Computed values

| Compound | Space group | Method | Result |
|---|---|---|---|
| Co2CrZn | No. 123 | r2SCAN | distance to the convex hull 151 meV atom⁻¹; cohesive energy 3.49 eV/atom; density of states at the Fermi level 0.57 per eV per atom; bare Sommerfeld coefficient 5.36 mJ/(mol K²); theoretical density 8.42 g/cm3 |
| La3MgFe8 | R3m | r2SCAN | distance to the convex hull 229 meV atom⁻¹; cohesive energy 4.03 eV/atom; density of states at the Fermi level 0.75 per eV per atom; bare Sommerfeld coefficient 21.4 mJ/(mol K²); theoretical density 7.20 g/cm3 |
| CoRh2 | No. 164 | r2SCAN | distance to the convex hull 55 meV atom⁻¹; cohesive energy 5.17 eV/atom; density of states at the Fermi level 1.18 per eV per atom; bare Sommerfeld coefficient 8.34 mJ/(mol K²); theoretical density 11.29 g/cm3 |
| CrFe2MnZr2 | No. 12 | PBEsol+DMFT | electronic heat capacity coefficient 74.58 mJ/(mol K²) |